{"formula": "ScPS4", "sg": "P21/c", "xc": "diffusion Monte Carlo on cohesion (with LDA's fixed nodes)", "DMC cohesive energy [eV per atom]": 4.20}
{"formula": "hexagonal BaAl(BO3)F2", "sg": "P-62c, hexagonal", "xc": "diffusion Monte Carlo on cohesion (with LDA's fixed nodes)", "DMC cohesive energy [eV per atom]": 6.16}